First-principles data

Formula, Space group, System, Theory, Zero-frequency dielectric constant ε(0) given to AMSET, Effective polar phonon frequency in energy units [meV]
Na2MgSi, F-43m, -, phonons at Γ and the response to a field (r2SCAN+rVV10), 24.5, 30
O12Y4Zr3, No. 2, -, phonons at Γ and the response to a field (r2SCAN), 18.9, 74
Ag2AlInO4, No. 164, -, phonons at Γ and the response to a field (r2SCAN), 9.8, 63
Ba3Te7Th, No. 44, "temperature: 300, carriers: electrons, doping: 19", phonons at Γ and the response to a field (r2SCAN+rVV10), 14.0, 15
AgScTe2, No. 186, "temperature: 900, bands: hse06, carriers: electrons, doping: 19", phonons at Γ and the response to a field (r2SCAN), 17.9, 26
Sb2Se2Te, No. 62, "temperature: 600, bands: hse06, carriers: electrons, doping: 19", phonons at Γ and the response to a field (r2SCAN+rVV10), 79.0, 16
Ag2MgSnTe4, I-4, "temperature: 300, bands: hse06, carriers: holes, doping: 19", phonons at Γ and the response to a field (r2SCAN), 11.5, 20
BiNaSeTe, No. 160, "temperature: 900, bands: hse06, carriers: holes, doping: 19", phonons at Γ and the response to a field (r2SCAN+rVV10), 41.5, 20
marcasite-type RuTe2, No. 58, "temperature: 300, bands: hse06, carriers: electrons, doping: 19", phonons at Γ and the response to a field (r2SCAN), 24.0, 29